First-principles data

crystal & functional & powder d [pm/V] & largest d with pump and harmonic polarised alike [pm/V] & refractive index & Miller ratio [pm/V] \\
\hline
half-Heusler ZrFeTe & r²SCAN & 38.6 & 52.7 & 4.314 & 0.007 \\